DFT results

tetragonal Mg$_{3}$RhPd$_{2}$ (space group P4/mmm); DFT (r2SCAN); Re(ε) at 633 nm -11; imaginary relative permittivity (2nk) at 633 nm 13
orthorhombic platinum ditelluride (PtTe$_{2}$) (space group Cmcm); r2SCAN+rVV10; Re(ε) at 633 nm -6.5; imaginary relative permittivity (2nk) at 633 nm 22
orthorhombic ZnGa$_{2}$Al$_{2}$ (space group Ibam); DFT (r2SCAN); Re(ε) at 633 nm -33; imaginary relative permittivity (2nk) at 633 nm 38
BaRhZn3 (space group Imma); DFT (r2SCAN); Re(ε) at 633 nm 3.7; imaginary relative permittivity (2nk) at 633 nm 13
TmMn2 (space group P63/mmc); DFT (r2SCAN); Re(ε) at 633 nm -1.4; imaginary relative permittivity (2nk) at 633 nm 17
B2 AuZn; DFT (r2SCAN); Re(ε) at 633 nm -11; imaginary relative permittivity (2nk) at 633 nm 11
cubic AgSeF$_{6}$ (space group Fm$\bar{3}$m); DFT (r2SCAN); Re(ε) at 633 nm -2.3; imaginary relative permittivity (2nk) at 633 nm 0.55
orthorhombic CaAu$_{2}$Al$_{5}$ (space group Immm); DFT (r2SCAN); Re(ε) at 633 nm 4.7; imaginary relative permittivity (2nk) at 633 nm 30
tetragonal Y$_{2}$MgIr (space group P4/mmm); DFT (r2SCAN); Re(ε) at 633 nm 0.71; imaginary relative permittivity (2nk) at 633 nm 14
MgHf3Rh4 (space group R-3m); DFT (r2SCAN); Re(ε) at 633 nm 1.4; imaginary relative permittivity (2nk) at 633 nm 10
tetragonal CaLaRh$_{5}$As$_{2}$ (space group P4/mmm); DFT (r2SCAN); Re(ε) at 633 nm -7.5; imaginary relative permittivity (2nk) at 633 nm 19
tetragonal YPdAgSi$_{2}$ (space group I$\bar{4}$m2); DFT (r2SCAN); Re(ε) at 633 nm -1.9; imaginary relative permittivity (2nk) at 633 nm 14